Simulation summary

[r2SCAN+rVV10] GaGeAsSe in P3m1, trigonal, temperature: 300 K: lattice thermal conductivity κL of an individual 100 nm crystallite along the a axis = 12 W/(m·K), intragranular κ_lat along the b axis (grain size 100 nm) = 12 W/(m·K), c-axis lattice thermal conductivity of a single 100 nm grain = 0.97 W/(m·K)
[r2SCAN] Ti2SiN in P6_3/mmc, hexagonal: Vzz(N) = 0.11 ×10²¹ V/m², asymmetry parameter of the electric field gradient at N = 0.00, magnitude of e²qQ/h at the N site = 0.055 MHz, maximum nitrogen nuclear quadrupole resonance (NQR) frequency = 0.041 MHz
[r2SCAN with HSE06 band edges] InAlP2 in P-4m2, tetragonal, P vacancy defect: ZPL for capture of a valence-band hole (initial charge state 0) = 1.47 eV, relaxation energy E_rel (hole capture, initial charge 0) = 0.31 eV, mean phonon energy ħω for hole capture at q = 0 = 26 meV, lower bound on the electron–phonon coupling strength (Huang–Rhys S) for hole capture at defect charge 0 = 12.0, classical hole capture barrier (q = 0) = 1.07 eV, PL peak position for radiative hole capture by the 0 charge state = 1.16 eV
[PBEsol] MgHf3Pd4 in P4/mmm, tetragonal: density of states N(E) averaged over approximately EF ± 0.4 eV = 0.822 states/eV per atom
[the bands' velocities (r2SCAN, with PBEsol's spin-orbit correction)] AcMg2Cd4 in I4/mmm, tetragonal: Drude plasma frequency calculated with r2SCAN = 4.37 eV
[r2SCAN+rVV10] Ce4FeBi2 in I4/mmm, tetragonal: bulk resistivity times mean free path along the axis where the product is largest = 61.1 ×10⁻¹⁶ Ω m², degree of transport spin polarisation = -10 %
[r2SCAN+rVV10] TbZn(100)/TiSi(210): interfacial work of separation = 2.55 J/m2, shortest nearest-neighbour distance across the interface = 2.76 angstrom, work function difference (film minus the substrate) = -1.29 eV
[rev-vdW-DF2] Ti3WRu2, slab cut parallel to the (110) plane, roughly 9 Å in thickness, outermost Ru sites occupied by Pt: density of states N(E) averaged over approximately EF ± 0.2 eV = 1.022 states/eV per atom
[r2SCAN] FePd15Bi4 in P4/mmm: absolute value of the spin moment μS at the Fe site (SOC included) = 3.60 μ_B, total spin mag. moment incl. SO coupling = 4.26 μB per formula unit
[vdW-DF3-opt2] Li2HfI6 in R-3 (remark: without LO-TO splitting): top zone-centre optical mode = 239 1/cm
[GW (G0W0 from HSE06)] ZrPt2Se6 in C2/m, monoclinic, (001) plane strained biaxially by +2.4%, remaining dimensions unchanged: calculated minimum direct band gap = 1.490 eV
[dielectric-dependent PBE0] amorphous Sr0.8Si0.2O1.2 on InP (remark: a learned potential made the glass; this method failed its lab check): calculated Eg,ins = 5.088 eV